Calculated properties

K₂MoOS₃ [#62] by r2SCAN+rVV10 shifted to the HSE06 gap → calculated optical absorption onset relative to Eg 0.11 eV, photon energy hν at the 10 per micron onset of direct absorption 2.94 eV, α_dir(589 nm) 0.00 per μm, theoretical maximum power conversion efficiency of a 0.5 μm thick solar cell from direct absorption 11.1 %
Cs₂LiVS₄ [#70] by r2SCAN+rVV10 shifted to the HSE06 gap → calculated optical absorption onset relative to Eg 0.21 eV, photon energy hν at the 10 per micron onset of direct absorption 3.09 eV, α_dir(589 nm) 0.00 per μm, theoretical maximum power conversion efficiency of a 0.5 μm thick solar cell from direct absorption 7.3 %